According to r²SCAN, La2RhCu4Ga3 (P-4m2) has an energy above the convex hull of 101 meV/atom, an energy of cohesion of 4.16 eV/atom, a Fermi-level density of states of 0.59 per eV per atom, a bare linear specific-heat coefficient γ$_b$ of 13.8 mJ/(mol K²) and a density of 7.77 g/cm3. At the r²SCAN level, tetragonal ferrous mercury thiocyanate (HgFe(SCN)$_4$) (I$\bar{4}$) shows a C$_v$(50 K) of 91 J/(mol K), a C$_v$(100 K) of 157 J/(mol K), a C$_v$(200 K) of 225 J/(mol K), a C$_v$(298 K) of 260 J/(mol K), a C$_v$(600 K) of 302 J/(mol K) and a C$_v$(1000 K) of 325 J/(mol K). At the PBEsol+DMFT level, orthorhombic Nb$_2$MgO$_5$ (Cmcm) shows a Sommerfeld parameter γ of 5.496 mJ/(mol K²). At the r²SCAN level, hexagonal Ta$_2$YbB$_6$ (P6/mmm) shows an energy above the convex hull of 0.0 meV/atom, an energy of cohesion of 6.88 eV/atom, a Fermi-level density of states of 0.28 per eV per atom, a bare linear specific-heat coefficient γ$_b$ of 5.94 mJ/(mol K²), a density of 11.38 g/cm3 and a ΔH$_f$ (incl. SOC) of -0.768 eV/atom.